First-principles data

crystal, symmetry, case, theory, remark, result, lab value
Ti6FeP2, P-62m, -, r2SCAN, -, density of states at the Fermi level 0.66 per eV per atom, -
BaSrMg2Ge2, P4mm, -, r2SCAN, -, average net Bader charge per Ba atom 1.13 e; average net Bader charge per Sr atom 1.33 e; average net Bader charge per Mg atom 1.47 e; average net Bader charge per Ge atom -2.70 e, -
InCl3, R-3, -, r²SCAN+rVV10, -, exfoliation energy (E_exf) 10.9 meV Å⁻²; exfoliation energy per atom 48 meV/atom; ionisation energy I of the free-standing layer 8.54 eV; monolayer EA 3.91 eV, -
Pm-3m RuAl(110) on Fddd SrN6(011), -, -, r²SCAN+rVV10, -, shortest interfacial contact distance 1.88 Å; interface dipole (ID) 0.43 eV, -
CuCdPu2O8, Cmmm, -, r2SCAN, -, energy above hull (E_hull) 78 meV/atom; cohesive energy per atom 4.92 eV/atom; mass per unit volume 8.48 g/cm³; formation energy with SOC -2.148 eV/atom, -
Sn2TaHf3, P-3m1, same cell size and shape as Ti3TaSn2, PBEsol, -, elastic tensor component C33 398.5 GPa; elastic tensor component C44 60.43 GPa; polycrystalline Poisson's ratio ν (Hill average) 0.358; polycrystalline P-wave velocity 4.658 km/s; isotropic aggregate V_S 2.188 km/s; Debye temperature from elastic constants 281.5 K, -
SnInCu, P4_2/mmc, -, HISS+SOC, -, V/N 21.4 Å^3/atom, -
AgMnF4, P21/c, -, r²SCAN+U, -, stiffness coefficient c46 -5.9 GPa, -
ScCeBa3S6, R-3c, -, r²SCAN+rVV10, -, V_zz(Ba) 5.44 ×10²¹ V/m²; asymmetry parameter of the electric field gradient at Ba 0.30; Ba quadrupolar coupling magnitude 31.0 MHz; highest Ba NQR frequency 15.7 MHz; V_zz(Sc) -0.96 ×10²¹ V/m²; asymmetry parameter of the electric field gradient at Sc 0.00, -
Ti2LiNa3Se6, C2/m, -, r2SCAN, -, m_h* (∥ a) 0.31 mₑ; hole mass along the b-axis 0.47 mₑ; effective mass of holes along c* 5.9 mₑ, -
ZrCl4, P2/c, -, r²SCAN+rVV10, -, energy above hull (E_hull) 0.0 meV/atom; cohesive energy per atom 4.41 eV/atom; mass per unit volume 2.85 g/cm³, "cohesive energy = 4.28 eV per atom (heats of formation), density = 2.803 g/cm³ (monoclinic, 288 K)"
cubic Rb3AuO(110) grown on tetragonal CuInS2(110), -, -, r²SCAN+rVV10, -, separation work 0.899 J/m²; shortest interfacial contact distance 1.99 Å; interface dipole (ID) -2.95 eV, -
Al2ZrSi, Cmcm, -, r2SCAN, -, nearest-neighbour bond length d(Al–Si) 2.57 Å; nearest-neighbour bond length d(Zr–Si) 2.73 Å, -
V2TiCrCa4O12, P-1, -, "HSE06, on the structure from r²SCAN+U", -, ε_inf 5.67, -
Ni6Sc2Si, -, "(0001) surface slab, slab thickness of about 11 Å, indexed in the ordered cell, Ni atoms nearest the surface replaced with Pd", r2SCAN, -, work function φ 4.48 eV, -
LaMgRhIn3, Pmma, -, r2SCAN, -, stiffness coefficient c11 101 GPa; stiffness coefficient c12 68.5 GPa; stiffness coefficient c13 49.2 GPa; stiffness coefficient c22 117 GPa; stiffness coefficient c23 52.7 GPa; stiffness coefficient c33 119 GPa, -
C6H18Cl2CoN18O4, P1, -, r²SCAN+rVV10, -, average atomic basin volume of cobalt from Bader analysis 8.9 Å^3; average atomic basin volume of carbon from Bader analysis 6.6 Å^3; average atomic basin volume of oxygen from Bader analysis 15.8 Å^3; average atomic basin volume of nitrogen from Bader analysis 12.5 Å^3; average atomic basin volume of hydrogen from Bader analysis 3.6 Å^3; average atomic basin volume of chlorine from Bader analysis 19.1 Å^3, -
IrRuTiCd, Imm2, -, HSE06, -, V/N 15.3 Å^3/atom, -
MgTa2Pt9, P4/mmm, -, r2SCAN, -, density of states at the Fermi level 0.082 per eV per atom, -
Al2Zn2MgCa, P-3m1, -, SevenNet-0 (machine-learned potential), -, elastic tensor component C44 16.51 GPa; polycrystalline Poisson's ratio ν (Hill average) 0.321; polycrystalline P-wave velocity 4.606 km/s; isotropic aggregate V_S 2.366 km/s; Debye temperature from elastic constants 290.0 K, -
wurtzite InSb, P6_3mc, -4.5% biaxial strain parallel to (0001), PET-OMAD-S (machine-learned potential), -, "strain energy 39.45 meV/atom; average in-plane normal stress (+ tensile, − compressive) -4.264 GPa", -
CuBe2AlO4, P-3m1, -, r²SCAN+U, -, net magnetization 0.00 Bohr magnetons per atom, -
B1 HfC, -, +3% biaxial strain parallel to (111), SG4, without LO-TO splitting, highest optical phonon frequency at Γ 425 cm-1, -
HgMgTe2, P3m1, -, r²SCAN+rVV10, -, energy separation between the two highest valence bands 0.00 eV, -